First-principles data

compound & space group & functional & result \\
\hline
C$_{9}$H$_{15}$F$_{3}$O$_{3}$ & P6$_{3}$ & r2SCAN+rVV10 & hole mass (along c) 3.4 m_e \\
BaScO$_{5}$As & C2/c & r2SCAN & hole mass (along c) 0.49 m_e \\
FeLiSiO$_{4}$ & Pc & r2SCAN+U & hole mass (at 23° from [101]) 4.3 m_e; hole mass (at 8° from [10−1]) 18 m_e \\
C$_{14}$H$_{12}$Cl$_{2}$Cu$_{2}$N$_{6}$ & C2/c & r2SCAN+rVV10 & hole mass (at 2° from [10−1]) 24 m_e; hole mass (at 28° from the normal to the bc plane) 32 m_e \\